DFT results

| Crystal | Space group | Method | Formation energy [eV/atom] |
|---|---|---|---|
| Ga2MoVZr2 | P-4m2, no. 115 | DFT (PBEsol) | -0.45 |